Computed values

| crystal | symmetry | case | theory | remark | result |
|---|---|---|---|---|---|
| Na2Cr2NpS6 | C2/m | - | DFT-r2SCAN | - | cohesive energy 4.26 eV/atom; density 4.15 g/cm³ |
| Na2LiGaBr4 | Imma | - | r²SCAN+rVV10 | - | volume 25.8 Å³/atom |
| CaPd4Ag8 | I4/mmm | - | DFT-r2SCAN | - | mean Bader charge (Ca) 1.49 e; mean Bader charge (Pd) -0.32 e; mean Bader charge (Ag) -0.02 e |
| NiV$_2$O$_6$ | C2/c, no. 15 | - | r²SCAN+U | - | effective density of valence states at 300 K 1.9e+20 per cm³; distance to the next valence band of its spin 0.02 eV; distance to the valence top of the other spin 0.09 eV |
| Sr$_4$Zr$_3$TiO$_{12}$ | P$\bar{1}$, no. 2 | oxygen monovacancy (V$_{\mathrm{O}}$), most favourable growth environment for this defect, position 2i, (x, y, z) = (0.44, 0.49, 0.26) | r²SCAN with HSE06 band edges | further charges may be stable | formation energy with Fermi level in mid gap -2.64 eV |
| PbZnSeTe | R3m, no. 160 | in the HgZnSeTe lattice | SevenNet-l3i5+D3(BJ) (machine-learned potential) | - | lowest optical phonon at the zone centre (negative if imaginary) -41.56 cm⁻¹ |
| BaPd$_4$BiP$_2$ | P4/mmm, no. 123 | - | DFT-r2SCAN | - | plasma frequency 4.44 eV; rms Fermi velocity 5.31 ×10⁵ m/s; resistivity times mean free path 13.8 ×10⁻¹⁶ Ω m²; lowest plasma frequency 1.58 eV; highest plasma frequency 5.33 eV; resistivity times mean free path along best axis 9.71 ×10⁻¹⁶ Ω m² |
| Sr2ZrO4 | Pbam | Al on Zr's site | r²SCAN with HSE06 band edges | - | transition level above valence band (+1/-1) 1.03 eV; transition level below conduction band (+1/-1) 4.08 eV |